| compound | symmetry | theory | energy width ΔE of the hyperbolic window [eV] | mean imaginary part of the interband dielectric function from 800 to 2500 nm |
|---|---|---|---|---|
| Ag₂La | Imma | r2SCAN | 0.00 | 43 |
| AgMgSr | Pnma | r2SCAN | 0.00 | 40 |
| BaMg2In3 | P63/mmc | r2SCAN | 0.00 | 46 |
| ScZn2Ge2 | Cmcm | r2SCAN | 0.00 | 47 |
| B₃Ir | P-6m2 | r2SCAN | 0.22 | 13 |
| AgBaInPd | R3m | r2SCAN | 0.00 | 21 |
| C₂N₃OTi₆ | C2/m | r2SCAN | 0.00 | 41 |
| Ca₄CuPd | C2/c | r2SCAN | 0.00 | 36 |
| Mg₃NiPt₂ | Cmmm | r2SCAN | 0.00 | 24 |
| Mg₃Y₄ | P6/mmm | r2SCAN | 0.00 | 30 |
| La2Pd3AgZn4 | P-4m2 | r2SCAN | 0.00 | 41 |
| CaPd₄Pt₂ | I4/mmm | r2SCAN | 0.00 | 33 |